DFT results

HgSnS2 [P-6m2, no. 187] by rev-vdW-DF2 => unit-cell volume 255.0 Å³, number of atoms in the cell 8, volume per atom 31.88 Å³
Li2MgSi [P-43m, no. 215] by r2SCAN meta-GGA => unit-cell volume (16 atoms) 255.2 Å³
TiV4S8 [P63/mmc, no. 194] by r2SCAN meta-GGA => unit-cell volume 432.1 Å³, number of atoms in the cell 26
In2SeS [Cm] by PBE+D3(BJ) => unit-cell volume 660.5 Å³, number of formula units Z 6
ZnTi2GeS6 [Pm, no. 6] by r2SCAN+rVV10 => unit-cell volume (Z = 8) 1594 Å³
C16H28N2O5 [P1, no. 1] by r2SCAN+rVV10 => unit-cell volume 419.2 Å³, number of atoms in the cell 51, volume per atom 8.220 Å³
Sr3Ca5N4F4 [Cm, no. 8] by HSE06 hybrid DFT => unit-cell volume 544.4 Å³, number of formula units Z 2
wurtzite beryllium sulfide by MACE-MPA-0+D3(BJ) (machine-learned potential) => unit-cell volume (Z = 2) 57.07 Å³
β-lead(II) oxide [Pbcm, no. 57] by PET-OMAD-S+D3(BJ) (machine-learned potential) => unit-cell volume 141.2 Å³, number of formula units Z 4, volume per atom 17.65 Å³
V4Cd5O12 [C2/c] by r2SCAN meta-GGA => unit-cell volume (84 atoms) 1041 Å³
GeNbO4 [I41/amd] by r2SCAN meta-GGA => unit-cell volume 275.8 Å³, number of atoms in the cell 24
Ca3AuAl3Ge2 [P-62m, no. 189] by DFT (PBEsol) => unit-cell volume (9 atoms) 182.1 Å³, volume per atom 20.23 Å³
orthorhombic TiNiSi [Pnma, no. 62] by SevenNet-l3i5 (machine-learned potential) => unit-cell volume 158.6 Å³, number of atoms in the cell 12
BaScAgSe3 [Cmcm, no. 63] by DFT (PBEsol) => unit-cell volume (24 atoms) 585.6 Å³, volume per atom 24.40 Å³
Li2RhSi2 [I4/mmm, no. 139] by r2SCAN meta-GGA => unit-cell volume (Z = 2) 135.5 Å³
CaCe2PdPt2Pb3 [Amm2, no. 38] by r2SCAN meta-GGA => unit-cell volume (18 atoms) 431.5 Å³, volume per atom 23.97 Å³
In5SbSe9 [P31m, no. 157] by DFT-LDA => unit-cell volume 376.6 Å³, number of formula units Z 1, volume per atom 25.11 Å³
V7Zn [R-3m, no. 166] by r2SCAN meta-GGA => unit-cell volume (hexagonal axes) 642.2 Å³, number of formula units Z 6, volume per atom 13.38 Å³
TiW [Pm-3m, no. 221] by DFT (PBE) => unit-cell volume (2 atoms) 32.10 Å³
Rb3Hg2Cl7 [I4/mmm] by r2SCAN meta-GGA => unit-cell volume (Z = 2) 748.3 Å³, volume per atom 31.18 Å³
ScCo2Si2 [I4/mmm] by PET-OMat-S (machine-learned potential) => unit-cell volume 136.6 Å³, number of formula units Z 2
K2CdSbH [P21/m, no. 11] by r2SCAN meta-GGA => unit-cell volume (Z = 2) 289.9 Å³
ScAl [P21/m, no. 11] by SG4 => unit-cell volume (Z = 2) 79.09 Å³, volume per atom 19.77 Å³
K2TlAc3Se6 [P-3m1, no. 164] by r2SCAN+rVV10 => unit-cell volume (Z = 1) 406.8 Å³, volume per atom 33.90 Å³